DFT results

PET-MAD-S 1.6 (machine-learned potential) gives Pb3S4Sn (space group Pm-3m) an arithmetic mean of the Voigt and Reuss shear moduli of 27.98 GPa, a Hill-averaged Young's modulus of 72.09 GPa, an elastic modulus C11 of 131.5 GPa, an elastic modulus C12 of 19.32 GPa, an elastic modulus C44 of 16.87 GPa and a νH of 0.288.

MACE-MPA-0 (machine-learned potential) predicts that Ag7Ni (space group I4/mmm) has an arithmetic mean of the Voigt and Reuss shear moduli of 29.62 GPa, a Hill-averaged Young's modulus of 80.04 GPa, an elastic modulus C11 of 110.8 GPa, an elastic modulus C12 of 79.27 GPa, an elastic modulus C13 of 79.32 GPa and an elastic modulus C33 of 108.4 GPa.